Computed values

| formula | symmetry | theory | remark | result |
|---|---|---|---|---|
| SiSeS | Ima2 | r²SCAN and r²SCAN+rVV10 | signs depend on the cell's orientation | electrons' part of the Pockels coefficient (r33) 0.81 pm/V; electrons' part of the Pockels coefficient (r23) 0.19 pm/V; electrons' part of the Pockels coefficient (r42) 0.18 pm/V; electrons' part of the Pockels coefficient (r13) 0.07 pm/V; electrons' part of the Pockels coefficient (r51) 0.10 pm/V |
| KLaGeSe4 | P2_1 | r²SCAN and r²SCAN+rVV10 | signs depend on the cell's orientation | electrons' part of the Pockels coefficient (r22) -2.42 pm/V; electrons' part of the Pockels coefficient (r32) 0.82 pm/V; electrons' part of the Pockels coefficient (r52) 0.06 pm/V; electrons' part of the Pockels coefficient (r12) 0.56 pm/V; electrons' part of the Pockels coefficient (r61) 0.56 pm/V; electrons' part of the Pockels coefficient (r43) 0.62 pm/V |
| RuSbAs | Pmn21 | DFT (r2SCAN) | signs depend on the cell's orientation | electrons' part of the Pockels coefficient (r13) -1.49 pm/V; electrons' part of the Pockels coefficient (r33) -1.44 pm/V; electrons' part of the Pockels coefficient (r51) -1.07 pm/V; electrons' part of the Pockels coefficient (r23) -0.37 pm/V; electrons' part of the Pockels coefficient (r42) -0.31 pm/V |
| AgPd(BF4)F2 | P1 | DFT (r2SCAN) | signs depend on the cell's orientation | electrons' part of the Pockels coefficient (r22) -11.9 pm/V; electrons' part of the Pockels coefficient (r42) 9.03 pm/V; electrons' part of the Pockels coefficient (r12) 0.54 pm/V; electrons' part of the Pockels coefficient (r51) 5.42 pm/V; electrons' part of the Pockels coefficient (r11) 6.49 pm/V; electrons' part of the Pockels coefficient (r62) 4.96 pm/V |
| lutetium carbodiimide | R32 | DFT (r2SCAN) | signs depend on the cell's orientation | electrons' part of the Pockels coefficient (r11) -1.78 pm/V; electrons' part of the Pockels coefficient (r41) 0.00 pm/V |
| strontium zinc oxysulfide | Cmc2_1 | DFT (r2SCAN) | signs depend on the cell's orientation | electrons' part of the Pockels coefficient (r33) -0.56 pm/V; electrons' part of the Pockels coefficient (r23) 0.07 pm/V; electrons' part of the Pockels coefficient (r51) 0.20 pm/V; electrons' part of the Pockels coefficient (r13) 0.17 pm/V; electrons' part of the Pockels coefficient (r42) 0.07 pm/V |
| As2SO6 | P2_12_12 | r²SCAN and r²SCAN+rVV10 | signs depend on the cell's orientation | electrons' part of the Pockels coefficient (r41) -0.40 pm/V; electrons' part of the Pockels coefficient (r52) -0.43 pm/V; electrons' part of the Pockels coefficient (r63) -0.35 pm/V |
| Mg3HgTe4 | P-43m | r²SCAN and r²SCAN+rVV10 | signs depend on the cell's orientation | electrons' part of the Pockels coefficient (r41) -3.66 pm/V |